Simulation summary

Calculations on RbTlPdBr₄ (Pmmm, No. 47) with r2SCAN+rVV10 shifted to the HSE06 gap yield a computed absorption onset energy minus bandgap of 1.09 eV, a direct optical absorption onset E_onset at 10 μm⁻¹ of 3.57 eV, an optical absorption coefficient for vertical transitions at a wavelength of 589 nm of 0.00 per μm and a η_max of an ideal 0.5 μm thick solar cell (direct transitions only) of 3.4 %.

Calculations on InRuI6 (C2) with r2SCAN+rVV10 shifted to the HSE06 gap yield a computed absorption onset energy minus bandgap of 0.03 eV, a direct optical absorption onset E_onset at 10 μm⁻¹ of 1.48 eV, an optical absorption coefficient for vertical transitions at a wavelength of 589 nm of 8.3 per μm and a η_max of an ideal 0.5 μm thick solar cell (direct transitions only) of 32.2 %.

With r2SCAN+rVV10 shifted to the HSE06 gap, we obtain for Tl2MnTi2Se6 (C2/m) a computed absorption onset energy minus bandgap of 0.28 eV, a direct optical absorption onset E_onset at 10 μm⁻¹ of 1.17 eV, an optical absorption coefficient for vertical transitions at a wavelength of 589 nm of 28 per μm and a η_max of an ideal 0.5 μm thick solar cell (direct transitions only) of 19.2 %.

Calculations on Sr₃SF₃ (R3̄, No. 148) with r2SCAN shifted to the HSE06 gap yield a computed absorption onset energy minus bandgap of 0.27 eV, a direct optical absorption onset E_onset at 10 μm⁻¹ of 1.81 eV and a η_max of an ideal 0.5 μm thick solar cell (direct transitions only) of 21.9 %.

With r2SCAN shifted to the HSE06 gap, we obtain for LiY₂AgSe₄ (P2/m, No. 10) a computed absorption onset energy minus bandgap of 0.60 eV, a direct optical absorption onset E_onset at 10 μm⁻¹ of 3.28 eV, an optical absorption coefficient for vertical transitions at a wavelength of 589 nm of 0.00 per μm and a η_max of an ideal 0.5 μm thick solar cell (direct transitions only) of 4.7 %.

With r2SCAN shifted to the HSE06 gap + spin-orbit coupling, we obtain for InOAt (Pmmn, No. 59) a computed absorption onset energy minus bandgap of 0.21 eV, a direct optical absorption onset E_onset at 10 μm⁻¹ of 2.23 eV, an optical absorption coefficient for vertical transitions at a wavelength of 589 nm of 8.0 per μm and a η_max of an ideal 0.5 μm thick solar cell (direct transitions only) of 14.7 %.

With r2SCAN+rVV10 shifted to the HSE06 gap, we obtain for Rb₃Bi₃US₈ (R3̄m, No. 166) a computed absorption onset energy minus bandgap of 0.77 eV, a direct optical absorption onset E_onset at 10 μm⁻¹ of 4.18 eV, an optical absorption coefficient for vertical transitions at a wavelength of 589 nm of 0.00 per μm and a η_max of an ideal 0.5 μm thick solar cell (direct transitions only) of 4.2 %.

With r2SCAN+U shifted to the HSE06 gap, we obtain for Ac2AlVO6 (C2/m) a computed absorption onset energy minus bandgap of 1.98 eV, a direct optical absorption onset E_onset at 10 μm⁻¹ of 5.24 eV, an optical absorption coefficient for vertical transitions at a wavelength of 589 nm of 0.00 per μm and a η_max of an ideal 0.5 μm thick solar cell (direct transitions only) of 0.3 %.

Calculations on LaCrPuO₆ (P3̄1c, No. 163) with r2SCAN shifted to the HSE06 gap yield a computed absorption onset energy minus bandgap of 0.19 eV, a direct optical absorption onset E_onset at 10 μm⁻¹ of 2.15 eV, an optical absorption coefficient for vertical transitions at a wavelength of 589 nm of 4.6 per μm and a η_max of an ideal 0.5 μm thick solar cell (direct transitions only) of 19.5 %.

Calculations on Ba₃OSeS (P2₁/m, No. 11) with r2SCAN+rVV10 shifted to the HSE06 gap yield a computed absorption onset energy minus bandgap of 0.28 eV, a direct optical absorption onset E_onset at 10 μm⁻¹ of 3.49 eV, an optical absorption coefficient for vertical transitions at a wavelength of 589 nm of 0.00 per μm and a η_max of an ideal 0.5 μm thick solar cell (direct transitions only) of 6.0 %.

With r2SCAN+rVV10 shifted to the HSE06 gap, we obtain for NH₄SnBr₃ (R3, No. 146) a computed absorption onset energy minus bandgap of 0.23 eV, a direct optical absorption onset E_onset at 10 μm⁻¹ of 2.79 eV, an optical absorption coefficient for vertical transitions at a wavelength of 589 nm of 0.00 per μm and a η_max of an ideal 0.5 μm thick solar cell (direct transitions only) of 13.9 %.

Calculations on GaUI₆ (C2/m, No. 12) with r2SCAN+rVV10 shifted to the HSE06 gap yield a computed absorption onset energy minus bandgap of 0.08 eV, a direct optical absorption onset E_onset at 10 μm⁻¹ of 0.45 eV, an optical absorption coefficient for vertical transitions at a wavelength of 589 nm of 11 per μm and a η_max of an ideal 0.5 μm thick solar cell (direct transitions only) of 0.1 %.

Calculations on LaBiSe₃ (Pnma, No. 62) with r2SCAN shifted to the HSE06 gap + spin-orbit coupling yield a computed absorption onset energy minus bandgap of 0.04 eV, a direct optical absorption onset E_onset at 10 μm⁻¹ of 1.74 eV, an optical absorption coefficient for vertical transitions at a wavelength of 589 nm of 23 per μm and a η_max of an ideal 0.5 μm thick solar cell (direct transitions only) of 31.7 %.

With r2SCAN+rVV10 shifted to the HSE06 gap, we obtain for C₁₅H₉N (Fdd2, No. 43) a computed absorption onset energy minus bandgap of 0.46 eV, a direct optical absorption onset E_onset at 10 μm⁻¹ of 3.41 eV and an optical absorption coefficient for vertical transitions at a wavelength of 589 nm of 0.00 per μm.

With r2SCAN shifted to the HSE06 gap, we obtain for Pa₂VO₆ (Pnnm, No. 58) a computed absorption onset energy minus bandgap of 0.17 eV, a direct optical absorption onset E_onset at 10 μm⁻¹ of 1.99 eV, an optical absorption coefficient for vertical transitions at a wavelength of 589 nm of 11 per μm and a η_max of an ideal 0.5 μm thick solar cell (direct transitions only) of 21.5 %.

With r2SCAN shifted to the HSE06 gap, we obtain for CuCrZrS₄ (P2, No. 3) a computed absorption onset energy minus bandgap of 0.21 eV, a direct optical absorption onset E_onset at 10 μm⁻¹ of 1.95 eV, an optical absorption coefficient for vertical transitions at a wavelength of 589 nm of 22 per μm and a η_max of an ideal 0.5 μm thick solar cell (direct transitions only) of 24.7 %.

With r2SCAN+rVV10 shifted to the HSE06 gap, we obtain for Ba3BeZr6Cl18 (R-3c) a computed absorption onset energy minus bandgap of 0.04 eV, a direct optical absorption onset E_onset at 10 μm⁻¹ of 1.91 eV, an optical absorption coefficient for vertical transitions at a wavelength of 589 nm of 0.00 per μm and a η_max of an ideal 0.5 μm thick solar cell (direct transitions only) of 15.7 %.

With r2SCAN+rVV10 shifted to the HSE06 gap, we obtain for C₁₈H₄F₁₀N₂O (P1, No. 1) a computed absorption onset energy minus bandgap of 0.03 eV, a direct optical absorption onset E_onset at 10 μm⁻¹ of 2.46 eV, an optical absorption coefficient for vertical transitions at a wavelength of 589 nm of 0.00 per μm and a η_max of an ideal 0.5 μm thick solar cell (direct transitions only) of 13.1 %.

Calculations on Fe₂CrBr₈ (Cm, No. 8) with r2SCAN+U+rVV10 shifted to the HSE06 gap yield a computed absorption onset energy minus bandgap of 0.08 eV, a direct optical absorption onset E_onset at 10 μm⁻¹ of 1.50 eV, an optical absorption coefficient for vertical transitions at a wavelength of 589 nm of 9.5 per μm and a η_max of an ideal 0.5 μm thick solar cell (direct transitions only) of 27.8 %.

With r2SCAN shifted to the HSE06 gap, we obtain for Ca4NH5 (Immm) a computed absorption onset energy minus bandgap of 0.61 eV, a direct optical absorption onset E_onset at 10 μm⁻¹ of 3.57 eV, an optical absorption coefficient for vertical transitions at a wavelength of 589 nm of 0.00 per μm and a η_max of an ideal 0.5 μm thick solar cell (direct transitions only) of 4.6 %.

With r2SCAN+U+rVV10 shifted to the HSE06 gap, we obtain for K2CuVCl6 (C2) a computed absorption onset energy minus bandgap of 0.03 eV, a direct optical absorption onset E_onset at 10 μm⁻¹ of 2.01 eV and a η_max of an ideal 0.5 μm thick solar cell (direct transitions only) of 21.4 %.

With r2SCAN shifted to the HSE06 gap, we obtain for Cs₃NaGe₄ (Cmcm, No. 63) a computed absorption onset energy minus bandgap of 0.29 eV, a direct optical absorption onset E_onset at 10 μm⁻¹ of 2.19 eV, an optical absorption coefficient for vertical transitions at a wavelength of 589 nm of 3.0 per μm and a η_max of an ideal 0.5 μm thick solar cell (direct transitions only) of 20.7 %.

Calculations on LiTlCo₂F₈ (Cmmm, No. 65) with r2SCAN+U shifted to the HSE06 gap yield a computed absorption onset energy minus bandgap of 0.57 eV, a direct optical absorption onset E_onset at 10 μm⁻¹ of 4.23 eV, an optical absorption coefficient for vertical transitions at a wavelength of 589 nm of 0.00 per μm and a η_max of an ideal 0.5 μm thick solar cell (direct transitions only) of 7.6 %.

With r2SCAN+rVV10 shifted to the HSE06 gap, we obtain for Mn₂TiS₆ (P3̄m1, No. 164) a computed absorption onset energy minus bandgap of 0.52 eV, a direct optical absorption onset E_onset at 10 μm⁻¹ of 1.34 eV, an optical absorption coefficient for vertical transitions at a wavelength of 589 nm of 47 per μm and a η_max of an ideal 0.5 μm thick solar cell (direct transitions only) of 9.0 %.